Within r2SCAN+rVV10, AgIn3Bi (P21/m, no. 11) is found to have an average partial charge on silver by Bader partitioning of -0.40 e, an average partial charge on indium by Bader partitioning of 0.15 e and an average partial charge on bismuth by Bader partitioning of -0.05 e.